cubic CaZrRhAl [F$\bar{4}$3m] by PET-OMat-S (machine-learned potential) -> frequency of the lowest Γ-point optical mode (negative values denote imaginary frequencies) 137.7 cm⁻¹
tetragonal MgCdGe$_2$P$_4$ [I$\bar{4}$], fixed MgCdSi$_2$P$_4$ cell by PBEsol -> frequency of the lowest Γ-point optical mode (negative values denote imaginary frequencies) 63.86 cm⁻¹
monoclinic KRbLi$_2$ZrTe$_4$ [P2] by HSE06 -> frequency of the lowest Γ-point optical mode (negative values denote imaginary frequencies) 27.15 cm⁻¹
full-Heusler MnFe$_2$Si, +1.5% strain along [001], no Poisson relaxation by r²SCAN (remark: doubtful) -> frequency of the lowest Γ-point optical mode (negative values denote imaginary frequencies) 223.7 cm⁻¹
tetragonal Sr$_3$Sc$_2$Au$_2$O$_5$Se$_2$ [I4/mmm] by r2SCAN+D3(BJ) -> frequency of the lowest Γ-point optical mode (negative values denote imaginary frequencies) -68.99 cm⁻¹
trigonal Ti$_5$Co$_7$ [P$\bar{3}$m1] by SevenNet-l3i5 (machine-learned potential) -> frequency of the lowest Γ-point optical mode (negative values denote imaginary frequencies) 72.71 cm⁻¹
orthorhombic Pb$_2$BeS$_3$ [Immm] by MACE-MPA-0 (machine-learned potential) -> frequency of the lowest Γ-point optical mode (negative values denote imaginary frequencies) -280.6 cm⁻¹
orthorhombic CoCuTi$_2$ [Imm2], fixed CoCuAl$_2$ cell by MACE-MPA-0 (machine-learned potential) (remark: doubtful: it relaxed to a cell whose proportions differ from the given one's by over 8%) -> frequency of the lowest Γ-point optical mode (negative values denote imaginary frequencies) 97.03 cm⁻¹
rhombohedral Au$_2$In$_2$SnSb [R3m] by PBEsol -> frequency of the lowest Γ-point optical mode (negative values denote imaginary frequencies) 32.02 cm⁻¹
tetragonal AuCd$_2$InS$_4$ [I$\bar{4}$2m] by r²SCAN -> frequency of the lowest Γ-point optical mode (negative values denote imaginary frequencies) -29.06 cm⁻¹
triclinic MgGaAlSeS$_2$Te [P1], +1.6% biaxial (001) strain at constant perpendicular cell length by r²SCAN -> frequency of the lowest Γ-point optical mode (negative values denote imaginary frequencies) 75.02 cm⁻¹, mean electronic dielectric constant ε$_∞$ 5.284, n$_∞$ (orientational average) 2.299
trigonal Co$_7$AgNi$_2$ [P3m1] by MACE-MPA-0 (machine-learned potential) -> frequency of the lowest Γ-point optical mode (negative values denote imaginary frequencies) 36.43 cm⁻¹
orthorhombic Be$_2$PN$_3$ [Cmc2$_1$], +1.5% uniaxial strain parallel to [001] by r²SCAN -> frequency of the lowest Γ-point optical mode (negative values denote imaginary frequencies) 329.6 cm⁻¹, mean electronic dielectric constant ε$_∞$ 4.364, n$_∞$ (orientational average) 2.089
hexagonal SnFe$_3$Ge$_2$ [P6/mmm], -1% uniaxial strain parallel to [11$\bar{2}$0] by SevenNet-l3i5 (machine-learned potential) -> frequency of the lowest Γ-point optical mode (negative values denote imaginary frequencies) 45.97 cm⁻¹
K2Cu2STe [Amm2] by PET-OMAD-S (machine-learned potential) -> frequency of the lowest Γ-point optical mode (negative values denote imaginary frequencies) 14.91 cm⁻¹
tetragonal WO$_3$ [P$\bar{4}$2$_1$m], (100) biaxial strain, ε = -1.5% by PET-OMat-S (machine-learned potential) (remark: doubtful) -> frequency of the lowest Γ-point optical mode (negative values denote imaginary frequencies) 37.99 cm⁻¹